We ran r2SCAN+rVV10 on monoclinic SbAs2P in #6 and found that its mean on site force constant (Sb) is 125 N/m, its mean on site force constant (As) is 120 N/m and its mean on site force constant (P) is 134 N/m.

When SrVMoO6 in P1 is calculated with r2SCAN+U, the mean on site force constant (Sr) is 92 N/m, the mean on site force constant (V) is 411 N/m, the mean on site force constant (Mo) is 614 N/m and the mean on site force constant (O) is 225 N/m.